[DFT (r2SCAN)] LaNRh₂Si₂ (#139), +4.5% (100) biaxial strain: lowest optical phonon frequency at Γ (imaginary shown as negative) = 91.29 cm^-1
[PET-OMat-S (machine-learned potential)] GaMoNbSc (#99), -0.5% (110) biaxial strain: lowest optical phonon frequency at Γ (imaginary shown as negative) = 124.7 cm^-1
[DFT-PBEsol] chalcopyrite BCuSe₂: lowest optical phonon frequency at Γ (imaginary shown as negative) = 74.76 cm^-1
[hybrid DFT (HSE06)] rutile GeO₂ (#136), under +1.8% shear between [001] and [100]: lowest optical phonon frequency at Γ (imaginary shown as negative) = 172.7 cm^-1
[DFT (r2SCAN)] Mg3NSb (Pm-3m), at 2 GPa: lowest optical phonon frequency at Γ (imaginary shown as negative) = 163.4 cm^-1, mean phonon thermal conductivity κph at a temperature of 300 K = 10.15 W/(m K), direction-averaged lattice contribution to the thermal conductivity at 300 K with every element isotopically pure = 10.47 W/(m K)
[hybrid DFT (HSE06)] AgLi₃Te (#176): lowest optical phonon frequency at Γ (imaginary shown as negative) = -65.69 cm^-1
[DFT (r2SCAN)] CuLaS₃Sn (#11), +1% (001) biaxial strain (remark: doubtful: it relaxed to a cell whose proportions differ from the given one's by over 8%): lowest optical phonon frequency at Γ (imaginary shown as negative) = 48.67 cm^-1, relative permittivity εr (electronic contribution, averaged over directions) = 7.279, orientationally averaged refractive index in the long-wavelength limit = 2.698
[DFT (r2SCAN)] ZrIn2Ga (I4/mmm): lowest optical phonon frequency at Γ (imaginary shown as negative) = 86.48 cm^-1
[rev-vdW-DF2] AlCuTe₂ (#160), uniaxially strained by +4.5% along [1-100]: lowest optical phonon frequency at Γ (imaginary shown as negative) = 46.58 cm^-1
[DFT-PBEsol] AgCuInSc (#216), +2% (001) biaxial strain: lowest optical phonon frequency at Γ (imaginary shown as negative) = 101.7 cm^-1
[DFT-PBEsol] GaGeNaO₄ (#82) (remark: doubtful: two programs disagree under PBEsol): lowest optical phonon frequency at Γ (imaginary shown as negative) = 128.7 cm^-1
[vdW-DF2] Cu₂Si (#71) (remark: doubtful: it relaxed to a cell whose proportions differ from the given one's by over 8%): lowest optical phonon frequency at Γ (imaginary shown as negative) = -43.40 cm^-1
[DFT (r2SCAN)] AgBrCl₃Na₃ (#221): lowest optical phonon frequency at Γ (imaginary shown as negative) = 44.27 cm^-1, relative permittivity εr (electronic contribution, averaged over directions) = 2.992, orientationally averaged refractive index in the long-wavelength limit = 1.730, extraordinary minus ordinary refractive index = 0.000
[HISS] NaLi3B2F10 (C2/m): lowest optical phonon frequency at Γ (imaginary shown as negative) = -83.97 cm^-1
[EAM (force field)] PtTa (#63), +3% (010) biaxial strain: lowest optical phonon frequency at Γ (imaginary shown as negative) = -25.81 cm^-1
[r²SCAN+D4] Cs₂O₄Rb₂Th (#12): lowest optical phonon frequency at Γ (imaginary shown as negative) = 50.75 cm^-1, relative permittivity εr (electronic contribution, averaged over directions) = 3.449, orientationally averaged refractive index in the long-wavelength limit = 1.857
[MACE-MPA-0 (machine-learned potential)] AgCuSe₆Sr₂Y₂ (#38): lowest optical phonon frequency at Γ (imaginary shown as negative) = 43.49 cm^-1
[EAM (force field)] AuPt₂ (#139): lowest optical phonon frequency at Γ (imaginary shown as negative) = 68.92 cm^-1
[PET-MAD-S 1.6 (machine-learned potential)] HgPb₂S₄Sn (#25): lowest optical phonon frequency at Γ (imaginary shown as negative) = -105.5 cm^-1
[DFT-PBEsol] Cd₂HfO₄ (#12): lowest optical phonon frequency at Γ (imaginary shown as negative) = 52.49 cm^-1, relative permittivity εr (electronic contribution, averaged over directions) = 5.148, orientationally averaged refractive index in the long-wavelength limit = 2.269
[DFT-PBEsol] AgTiZr (#123): lowest optical phonon frequency at Γ (imaginary shown as negative) = 80.88 cm^-1, ρph(300 K) in the ab plane = 46.59 μΩ-cm, ρph(300 K) along c = 32.67 μΩ-cm, EPC constant λ = 0.436, electron mean free path at 300 K = 4.869 nm
[DFT-PBEsol] FH₂K₃ (#139): lowest optical phonon frequency at Γ (imaginary shown as negative) = 79.00 cm^-1
[SevenNet-l3i5+D3(BJ) (machine-learned potential)] AsIn₄P₃ (#156): lowest optical phonon frequency at Γ (imaginary shown as negative) = 45.02 cm^-1
[DFT-PBEsol] Fe₃Ge₂Sn (#191), uniaxially strained by -1.5% along [11-20]: lowest optical phonon frequency at Γ (imaginary shown as negative) = 87.75 cm^-1
[DFT-PBEsol] I₃Li₇O₂ (#139): lowest optical phonon frequency at Γ (imaginary shown as negative) = 53.11 cm^-1, relative permittivity εr (electronic contribution, averaged over directions) = 4.293, orientationally averaged refractive index in the long-wavelength limit = 2.072
[SevenNet-l3i5 (machine-learned potential)] MgOY₃ (#47): lowest optical phonon frequency at Γ (imaginary shown as negative) = 49.10 cm^-1
[DFT-PBEsol] Ta₃VW₄ (#65): lowest optical phonon frequency at Γ (imaginary shown as negative) = 129.0 cm^-1, EPC constant λ = 0.402, electron mean free path at 300 K = 11.16 nm
[DFT-PBEsol] AgCd₂GaSe₄ (#82): lowest optical phonon frequency at Γ (imaginary shown as negative) = 36.00 cm^-1
[MACE-MPA-0 (machine-learned potential)] Au₂CuPt₃ (#164): lowest optical phonon frequency at Γ (imaginary shown as negative) = 28.17 cm^-1
[rVV10] MoOBr2I2 (C2/m), -0.75% biaxial strain in the (001) plane: lowest optical phonon frequency at Γ (imaginary shown as negative) = 35.15 cm^-1
[PET-OMat-S (machine-learned potential)] AlAu₄Ca₂GaMg₂ (#21), -3% (010) biaxial strain: lowest optical phonon frequency at Γ (imaginary shown as negative) = 28.27 cm^-1
[SevenNet-0 (machine-learned potential)] AsIn₆N₄P (#156): lowest optical phonon frequency at Γ (imaginary shown as negative) = 13.34 cm^-1